Calculated properties

formula & space group & method & result \\
\hline
Co4WTa5 & No. 123 & EAM (force field) & volume of the conventional unit cell (10 atoms) 147.7 Å³ \\
ZnHg2Pb3Te6 & No. 8 & r2SCAN & unit cell volume 863.7 Å³; number of formula units Z 2 \\
bcc In & - & PBEsol & cell volume 51.52 Å³; number of atoms in the cell 2 \\
TaYO4 & No. 44 & r2SCAN & volume of the unit cell (Z = 2) 262.8 Å³; volume per atom 21.90 Å³ \\
Co6ZrHfSc4 & No. 139 & r2SCAN & unit cell volume 378.1 Å³; number of formula units Z 2; volume per atom 15.76 Å³ \\
Ga3PBi2 & No. 119 & PBEsol & unit cell volume (Z = 2) 328.7 Å³ \\
V2Cd2O7 & No. 12 & PW91 & unit cell volume 317.5 Å³; number of formula units Z 2 \\
In2ZnGeO6 & No. 164 & r2SCAN+D3(BJ)-ATM & unit cell volume (10 atoms) 124.4 Å³ \\
PdAu2In4 & R-3m & PET-OMat-S (machine-learned potential) & unit cell volume (hexagonal axes) 488.6 Å³; number of formula units Z 3 \\
LuCsO2 & No. 166 & SG4 & cell volume V (hexagonal axes) 208.5 Å³; number of formula units Z 3; volume per atom 17.37 Å³ \\
zinc-blende AlP & F-43m & r2SCAN+D3(BJ) & volume of the unit cell 161.9 Å³; number of formula units Z 4 \\
W2Si3Ge & No. 38 & PBEsol & cell volume V 168.2 Å³; number of formula units Z 2; volume per atom 14.02 Å³ \\
PtMo2Ti3 & No. 123 & EAM (force field) & cell volume V 98.50 Å³; number of atoms in the cell 6 \\
PbZn4S2Se3 & R3m & MACE-MPA-0 (machine-learned potential) & conventional cell volume (hexagonal axes) 750.1 Å³; number of atoms in the cell 30 \\
Al3Cu & No. 221 & AM05 & unit cell volume 58.88 Å³; number of formula units Z 1 \\
VO2 & No. 87 & r2SCAN+U & unit cell volume (Z = 8) 272.2 Å³; volume per atom 11.34 Å³ \\
Ba5Nb4O15 & P-3m1 & B3LYP & unit cell volume 355.4 Å³; number of formula units Z 1 \\
NiRhMg4 & No. 97 & PET-OMat-S (machine-learned potential) & unit cell volume 215.9 Å³; number of formula units Z 2 \\
Sn2PdAg5Mg4 & No. 8 & PET-MAD-S 1.6 (machine-learned potential) & unit cell volume (24 atoms) 439.0 Å³ \\
zinc-blende BP & F-43m & PBE+D3(BJ) & unit cell volume 91.33 Å³; number of atoms in the cell 8; volume per atom 11.42 Å³ \\
Mo2TiTa & No. 10 & PBE & unit-cell volume (4 atoms) 65.86 Å³; volume per atom 16.46 Å³ \\
cubic perovskite TiBaO3 & - & PET-MAD-S 1.6 (machine-learned potential) & unit cell volume (5 atoms) 63.69 Å³; volume per atom 12.74 Å³ \\
Zn4Se2STe & No. 6 & PET-OMat-S (machine-learned potential) & cell volume V (8 atoms) 193.4 Å³ \\
Zr3CuN4 & No. 139 & MACE-MPA-0 (machine-learned potential) & cell volume 189.0 Å³; number of formula units Z 2 \\